Calculated properties

Ca3MoO6 (R-3) by a calculation of effective masses (r2SCAN on HSE06's structure, without spin-orbit coupling) => conduction-band density of states effective mass 4.72 m₀, hole density-of-states effective mass 14.79 m₀, average hole effective mass 5.44 m₀, smallest splitting between the lowest and next conduction bands near the conduction band minimum 0.09 eV, m*$_{e}$ along the lightest axis 2.22 m₀, maximum directional electron effective mass 2.72 m₀